We ran r²SCAN+rVV10 on glassy gallium-selenium (17 at.% Ga and 83 at.% Se) (remark: a learned potential made the glass) and found that its volumetric mass density is 4.44 g/cm3.